## copper dichloride (CuCl2) (No. 14)
r2SCAN+rVV10 results
net magnetic moment per formula unit: 0.00 μB

## IrV2O6 (C2/m)
r²SCAN results
net magnetic moment per formula unit: 1.54 μB

## Cr5S6 (No. 12)
r²SCAN results
net magnetic moment per formula unit: 0.00 μB

## fct CoPt
PBEsol results
net magnetic moment per formula unit: 2.21 μB

## Hg4Se3S (No. 115)
r²SCAN results
net magnetic moment per formula unit: 0.00 μB

## YIn2Sn (P4/mmm)
r²SCAN results
net magnetic moment per formula unit: 0.00 μB

## C12H20CuN10O6 (No. 2)
r2SCAN+rVV10 results
net magnetic moment per formula unit: 1.00 μB

## Ca2Mn3O8 (No. 12)
HSE06 results
net magnetic moment per formula unit: 0.00 μB

## Co4PtNi8 (C2/m)
r²SCAN results
net magnetic moment per formula unit: 13.82 μB

## Li2SnPoO6 (No. 146)
r2SCAN+rVV10 results
net magnetic moment per formula unit: 0.00 μB

## CrMnIrSi (No. 216)
PBEsol results
remark: doubtful
net magnetic moment per formula unit: 2.00 μB

## BaLaFeO4 (I4mm)
PBEsol+SOC results
remark: doubtful: the result may owe much to the strain of another method's geometry; other calculations of this phase find no net moment
net magnetic moment per formula unit: 3.85 μB

## RuPtNi6 (No. 25)
r²SCAN results
remark: another spin order may be lower
net magnetic moment per formula unit: 6.75 μB

## CoRu2Al3Ge2 (No. 2)
r²SCAN results
net magnetic moment per formula unit: 0.00 μB

## Pd5InAl (P4/mmm)
r²SCAN results
net magnetic moment per formula unit: 0.00 μB

## CoAuAl (P3m1)
PBEsol results
remark: another spin order may be lower
net magnetic moment per formula unit: 0.89 μB

## LiMn2FeO4 (No. 82)
r2SCAN+U results
net magnetic moment per formula unit: 5.00 μB

## GdAsO4 (I41/amd)
PBEsol+U+SOC results
remark: other calculations of this phase find no net moment
net magnetic moment per formula unit: 6.96 μB

## Ba3Si2As4 (No. 15)
r²SCAN results
net magnetic moment per formula unit: 0.00 μB

## RbNiO2 (I-42d)
r2SCAN+U results
net magnetic moment per formula unit: 0.00 μB

## LiZn2 (No. 191)
r²SCAN results
net magnetic moment per formula unit: 0.00 μB

## Pr2MgCu6 (No. 12)
r²SCAN results
remark: 4f moments left out
net magnetic moment per formula unit: 0.00 μB

## V2Ni3Ir4 (C2/m)
r²SCAN results
net magnetic moment per formula unit: 1.38 μB

## LiMg2InTe4 (I-4)
HSEsol results
net magnetic moment per formula unit: 0.00 μB